triclinic Ni9CuO10 [P-1] / r²SCAN+U / volume of the unit cell: 183.6 Å³ / number of formula units Z: 1
monoclinic ordered Si0.5Ge0.5 [Cm] / Tersoff (force field) / volume of the unit cell: 510.7 Å³ / number of atoms in the cell: 24
α-cadmium arsenide [I4_1/acd] / revPBE+D3 / volume of the unit cell: 3990 Å³ / number of atoms in the cell: 160 / volume per atom: 24.94 Å³
monoclinic C4MnNTe5 [C2/c] / r²SCAN+D3(BJ) (remark: doubtful) / volume of the unit cell: 1035 Å³ / number of atoms in the cell: 44
trigonal Ir2CaO6 [P-31m] / HSE06 (remark: doubtful) / volume of the unit cell (Z = 1): 115.8 Å³
tetragonal Ni6CrSb [P4/mmm] / PBEsol / volume of the unit cell (8 atoms): 92.58 Å³
hexagonal CoHf6Se2 [P-62m] / PBEsol / volume of the unit cell: 163.5 Å³ / number of atoms in the cell: 9
AgAl [R-3m] / PBEsol / volume of the unit cell (hexagonal axes): 97.23 Å³ / number of formula units Z: 3
ZrCo3B [Pm-3m] / LDA / volume of the unit cell (5 atoms): 54.62 Å³
tetragonal ordered Mg0.2Hg0.8Se0.4Te0.6 [I-4m2] / HSE06 / volume of the unit cell (20 atoms): 652.2 Å³
orthorhombic CuScSi [Pnma] / PBE / volume of the unit cell (Z = 4): 189.1 Å³ / volume per atom: 15.76 Å³
tetragonal InNaTe2 [I4/mcm] / PBE / volume of the unit cell (Z = 4): 515.4 Å³
CrVO4 [Cmmm] / MACE-MPA-0 (machine-learned potential) / volume of the unit cell: 122.8 Å³ / number of atoms in the cell: 12
orthorhombic AlZr4Sc [Cmmm] / PET-MAD-S 1.6 (machine-learned potential) / volume of the unit cell (Z = 2): 264.9 Å³ / volume per atom: 22.07 Å³
orthorhombic ordered YHfZr0.5Ti1.5 [Fmm2] / PET-OMat-S (machine-learned potential) / volume of the unit cell: 731.7 Å³ / number of atoms in the cell: 32 / volume per atom: 22.86 Å³
InGaP2 [Pmc21] / PET-OMat-S (machine-learned potential) / volume of the unit cell (8 atoms): 188.2 Å³ / volume per atom: 23.53 Å³